Computed values

Within r²SCAN, tetragonal CoGeNd (P4/nmm) is found to have a bulk modulus of 76 GPa. hexagonal H3NO6Sr2 (P-62m) was studied in r²SCAN + SOC, where its valence spin splitting equals 0.00 meV and its conduction spin splitting equals 0.00 meV. tetragonal N5Ti4 (I4/m) was studied in r²SCAN, where its phonon energy below which half of the resistivity at 77 K lies equals 12 meV. orthorhombic AuLaSeSrTe2 (Cmcm) was studied in r²SCAN+rVV10, where its mean Bader basin volume (Sr) equals 20.3 Å³, its mean Bader basin volume (La) equals 22.0 Å³, its mean Bader basin volume (Au) equals 25.9 Å³, its mean Bader basin volume (Te) equals 40.5 Å³ and its mean Bader basin volume (Se) equals 30.3 Å³. A neutral interstitial H atom in monoclinic Ca3Ga5 (P2_1/m) (simulation box of 32 atoms) was studied in r²SCAN+D3(BJ)-ATM, where its density of states within about 0.4 eV of the Fermi level equals 0.286 states/eV per atom. Within r²SCAN+rVV10, monoclinic K3Pb2S6U (C2/m) is found to have a mean Bader basin volume (K) of 21.2 Å³, a mean Bader basin volume (Pb) of 25.0 Å³, a mean Bader basin volume (U) of 18.7 Å³ and a mean Bader basin volume (S) of 32.5 Å³. Within r²SCAN, monoclinic AlCu2SSe2 (Cc) is found to have a mean on site force constant (Cu) of 84 N/m, a mean on site force constant (Al) of 167 N/m, a mean on site force constant (Se) of 147 N/m and a mean on site force constant (S) of 154 N/m. Conduction electrons in O3-NaO2Sc (R-3m) was studied in r²SCAN + SOC, where its highest power factor over relaxation time (300 K) equals 16 ×10¹⁰ W/(m K² s), its highest power factor over relaxation time (600 K) equals 44 ×10¹⁰ W/(m K² s) and its highest power factor over relaxation time (900 K) equals 72 ×10¹⁰ W/(m K² s).